According to r2SCAN meta-GGA, TiTc4Al [Cmmm] has a field gradient Vzz (Ti) of -1.25 ×10²¹ V/m², a field gradient's asymmetry (Ti) of 0.30, a quadrupole coupling size (Ti) of 7.48 MHz, a highest NQR line (Ti) of 1.59 MHz, a field gradient Vzz (Al) of 0.55 ×10²¹ V/m² and a field gradient's asymmetry (Al) of 0.12.

At the r2SCAN meta-GGA level, Sc3Mg2In [P-3m1] shows a field gradient Vzz (Mg) of 0.08 ×10²¹ V/m², a field gradient's asymmetry (Mg) of 0.51, a quadrupole coupling size (Mg) of 0.401 MHz, a highest NQR line (Mg) of 0.115 MHz, a field gradient Vzz (In) of -0.55 ×10²¹ V/m² and a field gradient's asymmetry (In) of 0.08.

According to r2SCAN meta-GGA, LaCoRuSi2 [I-4m2] has a field gradient Vzz (Si) of 3.03 ×10²¹ V/m² and a field gradient's asymmetry (Si) of 0.67.

At the r2SCAN+rVV10 level, KCuHg2Cl8 [P-1] shows a field gradient Vzz (K) of -2.76 ×10²¹ V/m², a field gradient's asymmetry (K) of 0.25, a quadrupole coupling size (K) of 4.02 MHz, a highest NQR line (K) of 2.03 MHz, a field gradient Vzz (Cu) of -16.8 ×10²¹ V/m² and a field gradient's asymmetry (Cu) of 0.02.